We ran r²SCAN on Rh7B3 (space group P63mc) and found that its volume of the unit cell is 231.8 Å³ and its number of atoms in the cell is 20.

When Sr2CeSnO6 (space group P4/mmm) is calculated with r²SCAN, the volume of the conventional unit cell (Z = 1) is 152.0 Å³ and the volume per atom is 15.20 Å³.

When RbCsO6 (space group Cmmm) is calculated with HSE, the cell volume is 330.4 Å³ and the number of formula units Z is 2.

We ran r²SCAN on Re9Al8Si10 (space group Pmm2) and found that its unit cell volume is 725.2 Å³ and its number of formula units Z is 2.

When HgFeRh4Al2 (space group P4/mmm) is calculated with r²SCAN, the unit cell volume (8 atoms) is 113.7 Å³.

When KRuO3 (space group P21/m) is calculated with r²SCAN, the volume of the conventional unit cell is 142.5 Å³ and the number of formula units Z is 2.

When Y2Ag5 (space group Ibam) is calculated with r²SCAN, the volume of the conventional unit cell (28 atoms) is 591.1 Å³.

We ran HSEsol on In4SnTeBr4 (space group I4/m) and found that its cell volume (20 atoms) is 664.0 Å³ and its volume per atom is 33.20 Å³.

We ran rVV10 on NbSe2Cl2 (space group C2/m) and found that its cell volume V (20 atoms) is 477.1 Å³.

When SrLaScO4 (space group I4mm) is calculated with TPSS, the unit cell volume is 206.6 Å³, the number of formula units Z is 2 and the volume per atom is 14.76 Å³.

When Ta2RuRh (space group Fm-3m) is calculated with LDA, the volume of the conventional unit cell is 245.0 Å³ and the number of formula units Z is 4.

When Lu6WO12 (space group R-3) is calculated with HSE, the unit-cell volume (hexagonal axes) is 733.6 Å³, the number of atoms in the cell is 57 and the volume per atom is 12.87 Å³.

We ran r²SCAN on Mn3ScN3 (space group Cmcm) and found that its volume of the conventional unit cell (28 atoms) is 318.1 Å³.

When TaRuRhCu (space group Pmmm) is calculated with HISS, the unit-cell volume (4 atoms) is 55.41 Å³ and the volume per atom is 13.85 Å³.

When Ba2CuAs2 (space group Cmc21) is calculated with PET-OMat-S (machine-learned potential), the unit cell volume is 642.5 Å³ and the number of formula units Z is 4.

When Sr10Mg9Si10 (space group P-4) is calculated with r²SCAN, the cell volume is 770.8 Å³ and the number of atoms in the cell is 29.

When CaPt3Ga2 (space group P6/mmm) is calculated with HSE12+SOC, the cell volume V is 106.3 Å³ and the number of formula units Z is 1.

When WMoSe4 (space group P-6m2) is calculated with LDA, the unit-cell volume is 117.4 Å³ and the number of formula units Z is 1.

We ran r²SCAN on Re3Tc3MnB3 (space group P63mc) and found that its unit cell volume (Z = 2) is 231.6 Å³.

When Mn5MoO13 (space group P-3) is calculated with r2SCAN+U+rVV10, the unit cell volume (38 atoms) is 471.6 Å³ and the volume per atom is 12.41 Å³.

When TaPdCu4 (space group F-43m) is calculated with r²SCAN, the volume of the unit cell (24 atoms) is 306.9 Å³ and the volume per atom is 12.79 Å³.

When 4H hexagonal perovskite BaRhO3 is calculated with r²SCAN, the unit cell volume (20 atoms) is 275.6 Å³ and the volume per atom is 13.78 Å³.

When Mg3Ta2O8 (space group I41/a) is calculated with HSE, the unit-cell volume (Z = 8) is 1181 Å³.

When Mn2CoNiAl2Si2 (space group P-4m2) is calculated with GGA-PBE, the cell volume (Z = 1) is 90.37 Å³.

When Si3MoRu2 (space group P4/mmm) is calculated with GGA-PBEsol, the conventional cell volume (6 atoms) is 76.63 Å³ and the volume per atom is 12.77 Å³.

When BaSn2F10 (space group C2/c) is calculated with r²SCAN, the volume of the conventional unit cell (Z = 4) is 742.0 Å³.

We ran GGA-PBEsol on ordered Hf0.5Ti0.5O2 (space group C2/m) and found that its unit-cell volume is 302.4 Å³ and its number of atoms in the cell is 24.

We ran PET-OMat-S (machine-learned potential) on ScTaC2 (space group R-3m) and found that its volume of the conventional unit cell (hexagonal axes, Z = 3) is 141.4 Å³ and its volume per atom is 11.78 Å³.

We ran rVV10 on Cr2MoSe4Te2 (space group P3m1) (remark: not the ground state; doubtful) and found that its volume of the conventional unit cell (Z = 1) is 201.7 Å³.

We ran r²SCAN on TiCo7 (space group Fm-3m) and found that its cell volume (Z = 4) is 362.2 Å³ and its volume per atom is 11.32 Å³.

When Ca4Au5Cd3 (space group Pm) is calculated with r²SCAN, the conventional cell volume (12 atoms) is 277.3 Å³.

When RhPtCuAl3 (space group P4mm) is calculated with GGA-PBE, the unit cell volume (6 atoms) is 83.45 Å³.